Calculated properties

| formula | symmetry | method | remark | result |
|---|---|---|---|---|
| CeHgRbSe₃ | Cmcm, no. 63 | r2SCAN+rVV10 | - | mean electron mass 0.29 electron masses |
| FrZnCrF6 | Imma | r2SCAN+U | - | field gradient Vzz (Cr) 3.61 ×10²¹ V/m²; field gradient's asymmetry (Cr) 0.11; quadrupole coupling size (Cr) 13.1 MHz; highest NQR line (Cr) 6.56 MHz |
| Cs₂Cu₃F₁₂Zr | R3̄m, no. 166 | r2SCAN+U | - | magnetisation 0.039 T |
| C₁₀H₁₂N₆O | C2/c, no. 15 | r2SCAN+rVV10 | - | mean Bader basin volume (C) 8.9 Å³; mean Bader basin volume (H) 6.2 Å³; mean Bader basin volume (O) 15.3 Å³; mean Bader basin volume (N) 17.6 Å³ |
| C30H22N2O2S4 | P-1 | r2SCAN+rVV10 | - | quadrupole coupling size (N) 3.12 MHz; highest NQR line (N) 2.36 MHz |
| amorphous La61Si39 oxide | - | r2SCAN+rVV10 | a learned potential made the glass | density 5.12 g/cm³ |
| C₁₂H₆N₄O₂Zn | Pc, no. 7 | r2SCAN and r2SCAN+rVV10 | - | static permittivity 4 |
| Cr₅V₃ | P4/mmm, no. 123 | BEEF-vdW | - | energy of formation -0.1 eV per atom |